Crystal	Symmetry	Functional	Result
CsNaBe2O3	Cm	r2SCAN+rVV10	conventional cell volume (14 atoms) 213.6 Å³
Sr2TiZrO6	I4/m	SevenNet-l3i5+D3(BJ) (machine-learned potential)	conventional cell volume 260.9 Å³; number of formula units Z 2; volume per atom 13.05 Å³
KP3	I4/mcm	MACE-MPA-0 (machine-learned potential)	conventional cell volume 482.5 Å³; number of formula units Z 4
ScMn6Sn6	P6/mmm	PBE	conventional cell volume (Z = 1) 226.5 Å³
CdNiS2	Fd-3m	PET-OMat-S (machine-learned potential)	conventional cell volume (64 atoms) 1081 Å³
Cs7Ca2H11	I4/mmm	r2SCAN+rVV10	conventional cell volume 1015 Å³; number of formula units Z 2; volume per atom 25.38 Å³
Nb3Ru2Mo3	Immm	MACE-MPA-0 (machine-learned potential)	conventional cell volume (Z = 2) 258.2 Å³
PaIr2Ga	P63/mmc	r²SCAN	conventional cell volume 145.0 Å³; number of atoms in the cell 8; volume per atom 18.12 Å³
wurtzite ZnSe	P63mc	LDA	conventional cell volume (4 atoms) 87.31 Å³
SrCaPt2SiGe5	Amm2	PBEsol	conventional cell volume 390.6 Å³; number of formula units Z 2
CaCoCrVSe6	Cm	r²SCAN	conventional cell volume (Z = 6) 1376 Å³
MgCdSe2	Pmn21	PET-OMat-S (machine-learned potential)	conventional cell volume 227.0 Å³; number of atoms in the cell 8
chalcopyrite AgAlTe2	-	PET-MAD-S 1.6+D3(BJ) (machine-learned potential)	conventional cell volume 482.0 Å³; number of formula units Z 4
HfV2TaC4	Pmm2	r²SCAN	conventional cell volume (8 atoms) 83.27 Å³
W3SeO12	R-3	SevenNet-l3i5 (machine-learned potential)	conventional cell volume (hexagonal axes) 604.8 Å³; number of formula units Z 3
RbSnBi	Cmc21	PET-OMat-S+D3(BJ) (machine-learned potential)	conventional cell volume (12 atoms) 484.6 Å³